Simulation summary

HSEsol gives stannite ZnCu$_{2}$SiTe$_{4}$ in I$\bar{4}$2m a volume of the conventional unit cell of 415.5 Å³, a number of formula units Z of 2 and a volume per atom of 25.97 Å³. WC predicts that SnZn$_{2}$AuSr in I4mm has a volume of the conventional unit cell of 220.5 Å³ and a number of atoms in the cell of 10. AM05 gives calcium tellurate (CaTeO$_{4}$) in P2/c a volume of the conventional unit cell (12 atoms) of 159.1 Å³ and a volume per atom of 13.26 Å³. r²SCAN predicts that Rh$_{5}$TiHf$_{4}$ in P4/mmm has a volume of the conventional unit cell of 167.2 Å³ and a number of formula units Z of 1.